First-principles data

MgAg₂SiTe₄ (No. 121), holes by r2SCAN with spin–orbit coupling (remark: The undoped crystal's own electrons and holes change the coefficient by 10 μV/K or more up to 10¹⁸ per cm³ at 900 K, and the second set's often at heavier doping and lower temperature too. Those values hang on the gap, and on giving electrons and holes the same relaxation time. r2SCAN usually makes a gap too narrow. HSE06 gives these bands a gap of 1.22 eV) → absolute Seebeck coefficient S(T = 300 K) at doping level N = 1e+18 cm⁻³ 396 μV K⁻¹, absolute Seebeck coefficient S(T = 300 K) at doping level N = 1e+19 cm⁻³ 223 μV K⁻¹, absolute Seebeck coefficient S(T = 300 K) at doping level N = 1e+20 cm⁻³ 116 μV K⁻¹, absolute Seebeck coefficient S(T = 300 K) at doping level N = 1e+21 cm⁻³ 56 μV K⁻¹
Ga₂La (No. 191) by DFT-r2SCAN → bulk resistivity times mean free path along the axis where the product is largest 24.3 ×10⁻¹⁶ Ω m²
SnNi₅Mn₂ (No. 55) by DFT-r2SCAN → manganese 3d density of states at the Fermi energy per eV per manganese atom 0.14, nickel 3d density of states at the Fermi energy per eV per nickel atom 0.38, tin 5s density of states at the Fermi energy per eV per tin atom 0.057, tin 5p density of states at the Fermi energy per eV per tin atom 0.25
InAl₃As₃Bi (No. 38) by DFT-r2SCAN → mean atomic volume 26.3 Å^3/atom
Cu₂La₂AsO₂Te (No. 99) by DFT-r2SCAN → plasma frequency 2.36 eV, Fermi-surface rms average of vF 4.42 ×10⁵ m/s, resistivity–mean free path product (ρλ) 39.6 ×10⁻¹⁶ Ω m², smallest principal plasma frequency 0.45 eV, maximum Drude plasma frequency 2.87 eV, resistivity scaling figure of merit ρλ for the best axis 26.9 ×10⁻¹⁶ Ω m²
weberite-type GaNiNa₂F₇ by r2SCAN+U → per-atom electron population of the occupied Ni(3d) states 8.1, centroid of the occupied Ni 3d PDOS (E_VBM = 0) -1.61 eV, per-atom electron population of the occupied Ga(4s) states 0.4, centroid of the occupied Ga 4s PDOS (E_VBM = 0) -6.73 eV, per-atom electron population of the occupied Ga(4p) states 0.5, centroid of the occupied Ga 4p PDOS (E_VBM = 0) -4.63 eV
TaYO₄ (No. 14), electrons as charge carriers by HSE06 with spin–orbit coupling → absolute Seebeck coefficient S(T = 900 K) at doping level N = 1e+18 cm⁻³ -658 μV K⁻¹, absolute Seebeck coefficient S(T = 900 K) at doping level N = 1e+19 cm⁻³ -460 μV K⁻¹, absolute Seebeck coefficient S(T = 900 K) at doping level N = 1e+20 cm⁻³ -263 μV K⁻¹, absolute Seebeck coefficient S(T = 900 K) at doping level N = 1e+21 cm⁻³ -81 μV K⁻¹
RhScCa (No. 129) by DFT-r2SCAN → calcium 3d density of states at the Fermi energy per eV per calcium atom 0.24, scandium 3d density of states at the Fermi energy per eV per scandium atom 0.44, rhodium 4d density of states at the Fermi energy per eV per rhodium atom 0.21
RhAg3Zn4 (P4/mmm) by DFT (LDA) → electronic DOS in a window of about ±0.2 eV centered on the Fermi energy 0.268 states/eV per atom
NaCl-type ZrAs by DFT-r2SCAN → volumetric mass density 6.79 g/cc, energy relative to the most stable decomposition products 65 meV/atom, density of states at the Fermi level 0.50 per eV per atom
Pt2IrSe6 (C2/m) by r2SCAN+rVV10 → width of the hyperbolic frequency range 0.00 eV, mean imaginary part of the interband dielectric function from 800 to 2500 nm 13
Zn₂Rh₂Ir₂TiTa (No. 115), (1,1) superlattice by AM05 (remark: doubtful: the average over energy may be far from the value at the Fermi level itself, and can even change the other way) → electronic DOS in a window of about ±0.4 eV centered on the Fermi energy 0.315 states/eV per atom
La2Cu3Ga5 (P-4m2) by DFT-r2SCAN → ratio of absorption cross-section to particle volume for a small sphere suspended in water at wavelengths of 400 to 700 nm 17 μm²/μm³, ratio of absorption cross-section to particle volume for a small sphere suspended in water at wavelengths of 700 to 1350 nm 6.8 μm²/μm³
Cu₃LaO₄ (No. 223), external pressure of 8 GPa by HSEsol+SOC → electronic DOS in a window of about ±0.4 eV centered on the Fermi energy 0.293 states/eV per atom
Ir₄Ce₂LiSi₃ (No. 115) by DFT-r2SCAN → net magnetization 0.19 μB/atom
GaAgSeS (No. 24) by r2SCAN with spin–orbit coupling (remark: The undoped crystal's own electrons and holes change the coefficient by 10 μV/K or more up to 10¹⁸ per cm³ at 900 K, and the second set's often at heavier doping and lower temperature too. Those values hang on the gap, and on giving electrons and holes the same relaxation time. r2SCAN usually makes a gap too narrow. HSE06 gives these bands a gap of 1.83 eV) → Seebeck coefficient Sa of the undoped material at 900 K -552 μV K⁻¹, intrinsic Seebeck coefficient along the b axis at 900 K -548 μV K⁻¹, undoped c-axis Seebeck coefficient at 900 K -582 μV K⁻¹
Hf₆C₂ON₃ (No. 12) by DFT-r2SCAN → formation energy -1.79 eV/atom
Fe5Al6 (C2/m), Ni substituting for Fe (8-fold site), 1 in 15 by vdW-DF2 → substitution energy -0.78 eV
GaAl2As3 (P3m1), +2.4% biaxial strain in the (0001) plane by TPSSh → theoretical energy band gap 1.49 eV
Pd₄Mn (No. 2), ε = +1% along [010], all other strain components zero by DFT (LDA) → electronic DOS in a window of about ±0.4 eV centered on the Fermi energy 1.131 states/eV per atom, highest spin moment of any atom 3.834 Bohr magnetons
Hf₂YYbSi₈C₃N₁₁ (No. 1) by DFT-HSE06 → theoretical direct band gap 2.42 eV
BiPO₄ (No. 11), H at an interstitial site (Hᵢ) by DFT-HSE06 → charge-state transition level (1+/1−) referenced to the VBM 3.93 eV, charge-state transition level (1+/1−) under the CBM 1.35 eV
La3O4 (P-3m1) by DFT-r2SCAN → mean atomic volume 18.4 Å^3/atom
alpha-AuO₂F₆, external pressure of 2 GPa by B3LYP → net magnetization 0.11 μB/atom
AlLaSe₃ (No. 12) by r2SCAN+rVV10 → mean atomic volume 26.2 Å^3/atom
CdPb₄S₃Se₂ (No. 139) by evGW0@r2SCAN → theoretical smallest valence-to-conduction band gap at the same k-point 1.070 eV
Cu₄TlS₃ (No. 123) by DFT-r2SCAN → D(EF) with spin-orbit interaction 0.46 per eV per atom
δ-GaSe (No. 186) by r2SCAN with spin–orbit coupling → σ/τ (undoped, 900 K) 0.0011 ×10¹⁸ per Ω m s
TlNdS2 (R-3m), interstitial S by DD-RSH-CAM (remark: further charges may be stable; 4f levels left out) → charge-state transition level (0/2−) referenced to the VBM 1.37 eV, charge-state transition level (0/2−) under the CBM 1.02 eV
ZnMnO3 (Pnma) by r2SCAN+U → largest on-site spin moment (sphere-integrated) 2.57 Bohr magnetons, mean spin splitting ⟨ΔEs⟩ of the filled bands (topmost 1 eV) 0.038 eV, mean spin splitting ⟨ΔEs⟩ of the empty bands (lowest 1 eV) 0.033 eV, energy of the most stable non-altermagnetic spin configuration with respect to the most stable altermagnetic one 2.9 meV per magnetic atom
InScCa₂O₅ (No. 36) by DFT-r2SCAN → per-atom electron population of the occupied O(2p) states 5.1, centroid of the occupied O 2p PDOS (E_VBM = 0) -1.60 eV
CdCu₂GeSe₃S (No. 8), holes by r2SCAN with spin–orbit coupling (remark: The undoped crystal's own electrons and holes change the coefficient by 10 μV/K or more up to 10¹⁹ per cm³ at 600 K and up to 10²⁰ at 900 K, and the second set's often at heavier doping and lower temperature too. Those values, of which some even have their sign reversed, hang on the gap, and on giving electrons and holes the same relaxation time. r2SCAN usually makes a gap too narrow. HSE06 gives these bands a gap of 0.97 eV) → peak τ-scaled power factor σS²/τ at 300 K 15 ×10¹⁰ W/(m K² s), peak τ-scaled power factor σS²/τ at 600 K 43 ×10¹⁰ W/(m K² s), peak τ-scaled power factor σS²/τ at 900 K 71 ×10¹⁰ W/(m K² s)